orthorhombic Ti<sub>3</sub>Bi<sub>2</sub>La<sub>2</sub>O<sub>12</sub> (Aea2) by HSE06 => computed band gap E<sub>g</sub> 3.47 eV
monoclinic Bi<sub>2</sub>Se<sub>3</sub>O<sub>10</sub> (C2/c) by r2SCANh => computed band gap E<sub>g</sub> 4.94 eV
orthorhombic Ag<sub>2</sub>GeO<sub>3</sub> (silver metagermanate) (Cmc2<sub>1</sub>) by HSE06 => computed band gap E<sub>g</sub> 1.50 eV; vs experiment: Ag2GeO3 (phase not stated): band gap = 1.8 eV
thortveitite-type indium germanate by HSE06 => computed band gap E<sub>g</sub> 3.82 eV; vs experiment: band gap = 4.43 eV
monoclinic Ba<sub>2</sub>Sc<sub>2</sub>B<sub>4</sub>O<sub>11</sub> (C2/c) by r2SCAN => computed band gap E<sub>g</sub> 3.95 eV
orthorhombic Al<sub>2</sub>GaYN<sub>4</sub> (Pmm2), +3.6% [010] uniaxial strain by r2SCAN+D3(BJ)-ATM => computed band gap E<sub>g</sub> 2.50 eV
trigonal MgBa<sub>2</sub>H<sub>6</sub> (P-3m1) by GW (G0W0@r2SCAN) => computed band gap E<sub>g</sub> 4.91 eV
tetragonal ordered V<sub>2</sub>Si<sub>0.25</sub>Ge<sub>0.75</sub> (P422), fixed Mo<sub>8</sub>SiGe<sub>3</sub> cell by HSE06 => computed band gap E<sub>g</sub> 0.00 eV
VInSbF6 (P3) by HSE06 => computed band gap E<sub>g</sub> 2.58 eV
orthorhombic HgCd<sub>2</sub>PbSe<sub>4</sub> (Fmm2) by WC => computed band gap E<sub>g</sub> 1.15 eV
NaSnS2 (R-3m) by HSE06 => computed band gap E<sub>g</sub> 0.00 eV
tetragonal InLuY<sub>2</sub>O (P4/mmm), under an applied pressure of 15 GPa by TASK => computed band gap E<sub>g</sub> 0.00 eV
Ba2LaCu2VO8 (P4/mmm) by r2SCAN => computed band gap E<sub>g</sub> 0.00 eV
Co6NiPt (P4/mmm), 1 + 1 superlattice by HSE06 => computed band gap E<sub>g</sub> 0.00 eV
In6N3As2Sb (Cm) by r2SCAN => computed band gap E<sub>g</sub> 0.00 eV
tetragonal NiFr<sub>2</sub>Br<sub>5</sub> (I4mm) by HSE06 => computed band gap E<sub>g</sub> 0.88 eV